Q: What does r2SCAN meta-GGA give for a neutral N<sub>i</sub> center in calcium nickel silicide CaNi<sub>3</sub>Si<sub>2</sub> (P6/mmm) (36-site supercell)?
A: The largest atomic shift in the host crystal is 0.229 Å.

Task: estimate the r2SCAN meta-GGA result for a neutral H<sub>i</sub> center in yttrium manganese tin oxide Y<sub>2</sub>MnSnO<sub>6</sub> (R3) (40-site supercell).
Answer: largest atomic shift in the host crystal 0.739 Å